## LaMnAl3 (Pm-3m)
r2SCAN meta-GGA results
volume scaling exponent of the magnetic moment: 3.47
modulus of hydrostatic compression: 65.7 GPa

## SnO(SeO3) (Ima2), at 300 K
r2SCAN meta-GGA results
third-order force as a percentage of the second-order force for classical thermal displacements: 14

## Tl3La3US8 (R-3m)
r2SCAN+rVV10 results
Bader partial charge averaged over Tl sites: 0.61 e
Bader partial charge averaged over La sites: 1.91 e
Bader partial charge averaged over U sites: 2.12 e
Bader partial charge averaged over S sites: -1.21 e

## Bi3B5O12 (Pnma), vacancy on the Bi sublattice, site 4c at 0.04 0.25 0.19, in the growth that favours it most
r2SCAN+rVV10 with HSE06 band edges results
energy of formation for net charge +1 with the electron chemical potential at the VBM: 4.33 eV
energy of formation for net charge 0 with the electron chemical potential at the VBM: 5.28 eV
energy of formation for net charge -2 with the electron chemical potential at the VBM: 7.29 eV
energy of formation for net charge -3 with the electron chemical potential at the VBM: 8.57 eV

## Ag8SF6 (R-3)
HSE06 with spin–orbit coupling results
undoped electrical conductivity over relaxation time along the a axis at 600 K: 0.00023 ×10¹⁸ per Ω m s
undoped electrical conductivity over relaxation time along the a axis at 900 K: 0.014 ×10¹⁸ per Ω m s
relaxation-time-normalized electrical conductivity of the undoped crystal parallel to the c axis at 600 K: 0.00025 ×10¹⁸ per Ω m s
relaxation-time-normalized electrical conductivity of the undoped crystal parallel to the c axis at 900 K: 0.015 ×10¹⁸ per Ω m s

## V5W3O20 (P1)
r2SCAN+U results
calculated E_g: 0.7 eV

## CmSeBr (P21/c)
r2SCAN+rVV10 results
average Bader volume of Cm: 20.4 Å³
mean atoms-in-molecules (AIM) basin volume for Se: 32.4 Å³
mean atoms-in-molecules (AIM) basin volume for Br: 35.3 Å³

## CsTlCaSi4O10 (P-1)
DFT (PBEsol) results
ΔE_f: -2.7 eV per atom